Compound, Space group, Theory, Result
monoclinic Pd₂Au₆Al, No. 12, PET-OMAD-S (machine-learned potential), cell volume V 289.2 Å³; number of atoms in the cell 18
hexagonal MoP, -, PBE+rVV10L, cell volume V 28.83 Å³; number of atoms in the cell 2; volume per atom 14.41 Å³
hexagonal Zr₆FeTe₂, No. 189, MACE-MPA-0 (machine-learned potential), cell volume V (9 atoms) 190.4 Å³; volume per atom 21.16 Å³
orthorhombic Li₂Al, No. 63, LDA, cell volume V 187.0 Å³; number of formula units Z 4; volume per atom 15.58 Å³
hexagonal Zr₂BeB₃, No. 191, r2SCAN, cell volume V (12 atoms) 131.8 Å³
orthorhombic Li₂WO₄, No. 62, r2SCAN, cell volume V (28 atoms) 331.0 Å³; volume per atom 11.82 Å³
trigonal CuScS₂, No. 156, r²SCAN+rVV10, cell volume V (Z = 1) 71.56 Å³
tetragonal ZrVGa, No. 129, OFR2, cell volume V 101.3 Å³; number of formula units Z 2; volume per atom 16.88 Å³
PbGeSiO6, P2, PBE, cell volume V (9 atoms) 164.2 Å³
trigonal GaAlN₂, No. 156, PBE, cell volume V 134.7 Å³; number of atoms in the cell 12; volume per atom 11.23 Å³
LaYMgAl, F-43m, r2SCAN, cell volume V (Z = 4) 433.4 Å³
YCu2BeSi, I4mm, PBE, cell volume V 149.9 Å³; number of formula units Z 2; volume per atom 14.99 Å³
tetragonal BaIrGa₆, No. 123, r2SCAN, cell volume V (Z = 1) 159.8 Å³
trigonal Hg₄SSe₃, No. 156, r²SCAN+D3(BJ), cell volume V (8 atoms) 225.7 Å³
tetragonal LaOF, -, SevenNet-0 (machine-learned potential), cell volume V 98.19 Å³; number of formula units Z 2
tetragonal HfNbMn₂, No. 123, r2SCAN, cell volume V (Z = 1) 68.08 Å³